According to r2SCAN, tetragonal La1 O1 P1 Pd1 in P4/nmm has an atomic volume of 17.9 Å3/atom.
At the r2SCAN level, tetragonal Os7 Si6 U4 in I4/mmm shows a shear modulus μ of 37 GPa and a Young's modulus (Y) of 105 GPa.
At the DD-r2SCANH level, trigonal Hf2 Pt1 S1 Se5 in P3m1 shows a calculated band gap of 1.00 eV.
According to r2SCAN+rVV10, trigonal Br6 Li1 Na1 Tc1 in P-31c has an electron effective mass for density of states calculations of 7.5 m_e, a CB effective density of states at 300 K of 5.1e+20 cm^-3, a CB1–CB2 separation within the CBM spin channel of 0.00 eV, an effective mass (holes) of 8.3 m_e, a valence-band density-of-states effective mass of 9.0 m_e and an effective DOS N_v (T = 300 K) of 6.7e+20 cm^-3.
According to r2SCAN, tetragonal Be1 Cd3 S4 in I-42m has an effective mass of holes in the a–b plane of 0.89 m_e and a hole effective mass along the c axis of 0.83 m_e.
At the r2SCAN level, orthorhombic Ge3 Pd2 Sr2 in Cmcm shows a mean Bader effective charge Q_B of Sr of 1.35 e, a mean Bader effective charge Q_B of Pd of -0.55 e and a mean Bader effective charge Q_B of Ge of -0.53 e.
At the HSE06 level, monoclinic Mn1 O6 Sb1 Zn2 in P2_1/m shows a calculated band gap of 2.29 eV.
According to r2SCAN, MnFe3Ni6 in P21/m has a g(E_F) of 0.53 per eV per atom.